Simulation summary

Stillinger-Weber (force field) run on Zn2Cd2TeSe2S (P2) finished: unit cell volume = 206.9 Å³, number of atoms in the cell = 8